DFT results

With r2SCAN, we obtain for ErPd2In [Fm-3m] a colour CIELAB (L*) of 79, a colour CIELAB (a*) of 4, a colour CIELAB (b*) of 38 and a colour CIELAB (C*) of 38.

With HSE06, we obtain for Mg on Si's site next to interstitial Na in α-quartz SiO2 [P3221] a transition level above valence band (0/-1) of 2.21 eV and a transition level below conduction band (0/-1) of 5.58 eV.

With r2SCAN, we obtain for rhombohedral SnCrSe3 [R-3, #148] a site moments (Cr) of 2.80 μB, a site moments (Sn) of -0.06 μB and a site moments (Se) of -0.14 μB.

Calculations on La5Sn11 [Immm] with r2SCAN yield a mean Bader basin volume (La) of 24.1 Å³ and a mean Bader basin volume (Sn) of 32.0 Å³.

With PBEsol, we obtain for Cd3In3Bi3SeS2 [Cm] (remark: without LO-TO splitting) a highest zone-center phonon frequency of 261 cm⁻¹.

With HSE06, we obtain for cubic IrZrSr2O6 [Fm-3m, #225] a computed band gap of 0.00 eV.

With r2SCAN, we obtain for monoclinic TiAs2O7 [P21/c, #14] a mean on site force constant (Ti) of 345 N/m, a mean on site force constant (As) of 766 N/m and a mean on site force constant (O) of 284 N/m.

With r2SCAN, we obtain for the (110) surface of Gd2Ru2O7 [Fd-3m] (ending in half a plane of GdRu over 2 O, from the bulk band edges) a surface electron affinity of 4.14 eV.

Calculations on benitoite-type BaSi4O9 with r2SCAN yield a density-of-states mass of the electrons of 0.63 mₑ, a density-of-states mass of the holes of 6.39 mₑ, an electrons' least distance to the next band, among the states near their edge of 0.96 eV, an electron mass in the lightest direction of 0.44 mₑ, an electron mass in the heaviest direction of 0.80 mₑ and a distance from the electrons' edge to the other spin's of 0.00 eV.

Calculations on monoclinic AcTl5Se4 [C2/m, #12] with r2SCAN with spin–orbit coupling yield a r2SCAN gap with the coupling of 0.69 eV.

Calculations on rhombohedral Ti2CdC [R-3m, #166] with r2SCAN-L yield a reflectance at 589 nm of 48.13 %, a refractive index at 589 nm of 2.824, an extinction coefficient at 589 nm of 2.675, a refractive index at 193 nm of 1.040 and an extinction coefficient at 193 nm of 2.233.

With r2SCAN+rVV10, we obtain for triclinic InSe3 [P1, #1] a gap slope with pressure of -44.4 meV/GPa, a computed gap slope with log volume of 0.88 eV, a computed least direct gap slope with log volume of 0.57 eV and a hydrostatic bulk modulus of 19.8 GPa.

With r2SCAN, we obtain for orthorhombic Zn2Au9Sc3 [Immm, #71] a mean Bader basin volume (Sc) of 10.7 Å³, a mean Bader basin volume (Au) of 22.3 Å³ and a mean Bader basin volume (Zn) of 12.0 Å³.

Calculations on monoclinic Mo3Ti(010) surface [P21/m, #11] (4.4-Å-thick slab) with PBEsol yield a work function of 4.56 eV.

With r2SCAN, we obtain for cubic ZnMo6Si [Pm-3, #200] a permittivity at 633 nm (ε1) of 6.1 and a permittivity at 633 nm (ε2) of 32.

With r2SCAN+U shifted to the HSE06 gap, we obtain for triclinic MgMnVP2O8F2 [P-1, #2] a computed onset above band gap of 0.00 eV, an onset of direct absorption at 10 per μm of 1.55 eV and an efficiency of an ideal solar cell 0.5 μm thick by direct absorption of 26.3 %.